| formula | space group | functional | result |
|---|---|---|---|
| TlSn(SO4)2 | R-3 | r²SCAN | spacing between the uppermost valence band and the next one of like spin 2.21 eV |
| monoclinic Ac2CdTcO6 | C2/m, no. 12 | r²SCAN | spacing between the uppermost valence band and the next one of like spin 0.04 eV |
| monoclinic LaMn4O(BO3)3 | Cm, no. 8 | r2SCAN+U | spacing between the uppermost valence band and the next one of like spin 0.21 eV |
| tetragonal Gd2Si2O7 | P41212, no. 92 | r²SCAN | spacing between the uppermost valence band and the next one of like spin 0.00 eV |
| Cs2TcBr4Cl2 | C2/m | r2SCAN+rVV10 | spacing between the uppermost valence band and the next one of like spin 0.01 eV |
| monoclinic KMgNiCl6 | C2, no. 5 | r2SCAN+U+rVV10 | spacing between the uppermost valence band and the next one of like spin 0.13 eV |
| tetragonal Ba5Ho8Mn4O21 | I4/m, no. 87 | r2SCAN+U | spacing between the uppermost valence band and the next one of like spin 0.00 eV |
| La2MnO2Se2 | P-4m2 | r²SCAN | spacing between the uppermost valence band and the next one of like spin 0.00 eV |
| triclinic La2ZnCrO6 | P-1, no. 2 | r2SCAN+U | spacing between the uppermost valence band and the next one of like spin 0.01 eV |
| Fe2TeO6 | P42/mnm | r2SCAN+U | spacing between the uppermost valence band and the next one of like spin 0.26 eV |
| trigonal RbKRhF6 | P3m1, no. 156 | r²SCAN | spacing between the uppermost valence band and the next one of like spin 0.00 eV |
| orthorhombic TcCl4 | Pbca, no. 61 | r2SCAN+rVV10 | spacing between the uppermost valence band and the next one of like spin 0.00 eV |
| Na3U2VS6 | C2/m | r²SCAN | spacing between the uppermost valence band and the next one of like spin 0.00 eV |
| monoclinic Fe2Nb2O7 | C2/m, no. 12 | r2SCAN+U | spacing between the uppermost valence band and the next one of like spin 0.06 eV |
| monoclinic Li3OsO4 | P2/c, no. 13 | r²SCAN | spacing between the uppermost valence band and the next one of like spin 0.00 eV |
| FeSc2NpO8 | Cmmm | r2SCAN+U | spacing between the uppermost valence band and the next one of like spin 0.00 eV |
| NaCe5S8 | I-4 | r²SCAN | spacing between the uppermost valence band and the next one of like spin 0.00 eV; absolute energy difference between the majority- and minority-spin VBMs 0.04 eV |
| monoclinic Ba2CuF6 | C2/m, no. 12 | r²SCAN | spacing between the uppermost valence band and the next one of like spin 0.68 eV |
| orthorhombic CsLuMnSe3 | Cmcm, no. 63 | r2SCAN+rVV10 | spacing between the uppermost valence band and the next one of like spin 0.00 eV |
| monoclinic NaLaCoWO6 | P21, no. 4 | r2SCAN+U | spacing between the uppermost valence band and the next one of like spin 0.00 eV |
| monoclinic Ba2MnNbO6 | C2/c, no. 15 | r2SCAN+U | spacing between the uppermost valence band and the next one of like spin 0.66 eV |
| trigonal CdMnSe2 | P3m1, no. 156 | r2SCAN+rVV10 | spacing between the uppermost valence band and the next one of like spin 0.02 eV |
| triclinic C12H12CuN2O7S | P-1, no. 2 | r2SCAN+rVV10 | spacing between the uppermost valence band and the next one of like spin 0.06 eV |